Calculations on Ca₂Pt₅Ag₅ intermetallic (Pmmm) with r2SCAN yield a formation energy relative to the convex hull of 161 meV atom⁻¹, an atomization energy per atom of 4.29 eV per atom, a Fermi-level density of states of 0.32 per eV per atom, a Sommerfeld parameter γ from the bare DOS at EF of 9.1 mJ/(mol K²), a density of 11.47 g/cm3 and a formation enthalpy with spin-orbit coupling of -0.359 eV per atom.

Calculations on Mg₃CuIn intermetallic (C2/m) with r2SCAN yield a formation energy relative to the convex hull of 52 meV atom⁻¹, an atomization energy per atom of 2.36 eV per atom, a Fermi-level density of states of 0.31 per eV per atom, a Sommerfeld parameter γ from the bare DOS at EF of 3.70 mJ/(mol K²) and a density of 4.12 g/cm3.

Calculations on La₂Pt₃ZnGa₄ intermetallic (P-4m2) with r2SCAN yield a formation energy relative to the convex hull of 16 meV atom⁻¹, an atomization energy per atom of 4.74 eV per atom, a Fermi-level density of states of 0.59 per eV per atom, a Sommerfeld parameter γ from the bare DOS at EF of 13.8 mJ/(mol K²), a density of 10.23 g/cm3 and a formation enthalpy with spin-orbit coupling of -0.951 eV per atom.

With r2SCAN, we obtain for Li₂Sr₃In intermetallic (P-3m1) a formation energy relative to the convex hull of 19 meV atom⁻¹, an atomization energy per atom of 2.04 eV per atom, a Fermi-level density of states of 0.72 per eV per atom, a Sommerfeld parameter γ from the bare DOS at EF of 10.20 mJ/(mol K²) and a density of 3.04 g/cm3.